Calculated properties

Q: What does SCAN give for cubic perovskite CsCdBr3 (Pm-3m)?
A: The unit cell volume is 169.1 Å³ and the number of formula units Z is 1.